perturbation theory (r2SCAN) predicts that CuBe2AlTe4 (I-42m) has an ion-clamped dielectric constant passed to AMSET of 7.7.

perturbation theory (r2SCAN) predicts that tetragonal BaSiP$_{2}$ (I-42d) (temperature: 600, bands: hse06, carriers: holes, doping: 19) has an ion-clamped dielectric constant passed to AMSET of 9.0.